DFT results

antiperovskite Co3CuN; PBEsol+DMFT; electronic heat capacity coefficient γ 111.55 mJ/(mol K²)
Zr6CoGa2H10 (space group P-62c, no. 190); r2SCAN; energy above hull 95 meV/atom; cohesive energy 4.09 eV/atom; states at Fermi level 0.16 per eV per atom; unenhanced Sommerfeld coefficient 7.2 mJ/(mol K²); density 6.31 g/cm³
Co5In2Ni (space group R3m, no. 160), biaxially strained by +2% in the (10-10) plane; PBEsol+DMFT; electronic heat capacity coefficient γ 168.24 mJ/(mol K²)
Cs3NiF7 (space group P4/mbm, no. 127); r2SCAN+U; vibrational entropy (50 K) 69 J/(mol K); vibrational entropy (100 K) 156 J/(mol K); vibrational entropy (200 K) 282 J/(mol K); vibrational entropy (298 K) 372 J/(mol K); vibrational entropy (600 K) 548 J/(mol K); vibrational entropy (1000 K) 684 J/(mol K)
Sc3Te2Se2 (space group C2/m); r2SCAN+rVV10; energy above hull 24 meV/atom; cohesive energy 4.99 eV/atom; states at Fermi level 0.41 per eV per atom; unenhanced Sommerfeld coefficient 6.72 mJ/(mol K²); density 5.08 g/cm³; formation energy with spin-orbit coupling -1.688 eV/atom
MgTaPt2 (space group Pmm2, no. 25); r2SCAN; energy above hull 39 meV/atom; cohesive energy 6.02 eV/atom; states at Fermi level 0.55 per eV per atom; unenhanced Sommerfeld coefficient 5.20 mJ/(mol K²); density 15.36 g/cm³; formation energy with spin-orbit coupling -0.750 eV/atom
Y2ZrN3 (space group P-3m1, no. 164); r2SCAN; energy above hull 6 meV/atom; cohesive energy 6.69 eV/atom; states at Fermi level 0.18 per eV per atom; unenhanced Sommerfeld coefficient 2.52 mJ/(mol K²); density 6.33 g/cm³
delafossite PdRhO2; r2SCAN; isochoric heat capacity (50 K) 13.2 J/(mol K); isochoric heat capacity (100 K) 31.2 J/(mol K); isochoric heat capacity (200 K) 56.8 J/(mol K); isochoric heat capacity (298 K) 73.2 J/(mol K); isochoric heat capacity (600 K) 91.6 J/(mol K); isochoric heat capacity (1000 K) 96.8 J/(mol K)